{"formula": "Ba6Fe8S15", "sg": "I4/m", "xc": "r²SCAN", "u_rms of Ba along c at 298 K [Å]": 0.123, "root mean square atomic displacement (Ba, ⊥ c, 298 K) [Å]": 0.112, "u_rms of Fe along c at 298 K [Å]": 0.100, "root mean square atomic displacement (Fe, ⊥ c, 298 K) [Å]": 0.104, "u_rms of S along c at 298 K [Å]": 0.110, "root mean square atomic displacement (S, ⊥ c, 298 K) [Å]": 0.109}
{"formula": "Cd4BeSe5", "sg": "I-4", "case": "Be self-interstitial, in the growth environment that most promotes this defect", "xc": "r2SCAN+rVV10 with HSE06 band edges", "remark": "further charges may be stable", "defect formation energy E^f for a mid-gap Fermi level [eV]": 1.09}
{"formula": "rutile SnO2", "case": "N atom occupying an O lattice site", "xc": "r2SCAN with HSE06 band edges", "remark": "further charges may be stable", "photoluminescence linewidth at 300 K for recombination of a valence-band hole with the defect in charge state -1 [eV]": 0.58}
{"formula": "C12H24Br8Fe3N24", "sg": "P-3", "xc": "r2SCAN+rVV10", "c-axis hole effective mass [mₑ]": 25}